Within r2SCAN meta-GGA, Mg4IrCu in I422 (at 10 GPa) (remark: without LO-TO splitting) is found to have a highest phonon wavenumber at q = 0 (without LO–TO splitting) of 353 1/cm.

Within r2SCAN meta-GGA, tetragonal HfF4 (remark: without LO-TO splitting) is found to have a highest phonon wavenumber at q = 0 (without LO–TO splitting) of 643 1/cm.